{"compound": "CoFe2Tc", "space_group": "Fm-3m, cubic", "method": "r²SCAN", "volume of the conventional unit cell [Å³]": 198.2, "number of atoms in the cell": 16, "volume per atom [Å³]": 12.39}
{"compound": "B6ReU2", "space_group": "Pbam, orthorhombic", "method": "r²SCAN", "cell volume V [Å³]": 387.0, "number of formula units Z": 4}
{"compound": "AsLaO3", "space_group": "R3m, rhombohedral", "method": "HSE", "cell volume V (hexagonal axes) [Å³]": 306.6, "number of atoms in the cell": 15}
{"compound": "AuIr2Zn3", "space_group": "P4/mmm, tetragonal", "method": "GGA-PBEsol", "unit cell volume [Å³]": 83.75, "number of formula units Z": 1, "volume per atom [Å³]": 13.96}
{"compound": "LuS3Y", "space_group": "R32, rhombohedral", "method": "r²SCAN", "volume of the conventional unit cell (hexagonal axes, 30 atoms) [Å³]": 737.4}
{"compound": "N2TiY", "space_group": "P4/nmm, tetragonal", "method": "r²SCAN", "volume of the unit cell (8 atoms) [Å³]": 105.4, "volume per atom [Å³]": 13.18}
{"compound": "H6LuNaRu", "space_group": "F-43m, cubic", "method": "vdW-DF2", "volume of the conventional unit cell (36 atoms) [Å³]": 349.5, "volume per atom [Å³]": 9.709}
{"compound": "CoGa2Ni9", "space_group": "P4/mmm, tetragonal", "method": "r²SCAN", "cell volume (Z = 1) [Å³]": 131.2}
{"compound": "Cr4FeLi5O10", "space_group": "R-3m, rhombohedral", "method": "PBE+U", "unit-cell volume (hexagonal axes, Z = 3) [Å³]": 555.6}
{"compound": "K6NbSbSe8", "space_group": "R3, rhombohedral", "method": "r²SCAN", "cell volume V (hexagonal axes, 48 atoms) [Å³]": 1563, "volume per atom [Å³]": 32.57}
{"compound": "La2B4O9", "space_group": "P-1", "method": "r²SCAN", "conventional cell volume (30 atoms) [Å³]": 309.6}
{"compound": "O4TiZr", "space_group": "C2/m, monoclinic", "method": "MACE-MPA-0 (machine-learned potential)", "volume of the unit cell (24 atoms) [Å³]": 327.4}
{"compound": "N3Na", "space_group": "C2/m, monoclinic", "method": "HSE", "cell volume [Å³]": 118.9, "number of formula units Z": 2, "volume per atom [Å³]": 14.86}
{"compound": "O32PPt8ReS6", "space_group": "P2, monoclinic", "method": "r²SCAN", "unit-cell volume (48 atoms) [Å³]": 667.7}
{"compound": "AgAuBr4", "space_group": "C2/c, monoclinic", "method": "rev-vdW-DF2", "cell volume V [Å³]": 654.2, "number of atoms in the cell": 24}
{"compound": "GePt2Si", "space_group": "Pmc21, orthorhombic", "method": "MACE-MPA-0 (machine-learned potential)", "cell volume V [Å³]": 127.7, "number of atoms in the cell": 8}
{"compound": "CuHgPCl", "space_group": "P21/c", "method": "r2SCAN+rVV10", "volume of the conventional unit cell (16 atoms) [Å³]": 348.0, "volume per atom [Å³]": 21.75}
{"compound": "Br4Sb", "space_group": "Cmmm, orthorhombic", "method": "r2SCAN+rVV10", "unit cell volume (10 atoms) [Å³]": 316.7, "volume per atom [Å³]": 31.67}
{"compound": "Hf2OTi2", "space_group": "P4/mmm, tetragonal", "method": "rSCAN", "cell volume [Å³]": 80.10, "number of formula units Z": 1, "volume per atom [Å³]": 16.02}
{"compound": "MnNbPt2", "space_group": "P4/mmm, tetragonal", "method": "MS-B86bl", "unit cell volume [Å³]": 59.40, "number of atoms in the cell": 4}
{"compound": "As12Co4Na", "space_group": "Im-3, cubic", "method": "r²SCAN", "unit-cell volume (Z = 2) [Å³]": 564.7}
{"compound": "KO8P2Pu", "space_group": "C2/m, monoclinic", "method": "r²SCAN", "cell volume V (Z = 2) [Å³]": 382.1, "volume per atom [Å³]": 15.92}
{"compound": "demicheleite-(I) (BiIS)", "space_group": "Pnma, orthorhombic", "method": "rev-vdW-DF2", "unit cell volume [Å³]": 369.7, "number of formula units Z": 4}
{"compound": "Pt4Ru5", "space_group": "I4/mmm, tetragonal", "method": "rev-vdW-DF2", "unit cell volume [Å³]": 259.4, "number of atoms in the cell": 18}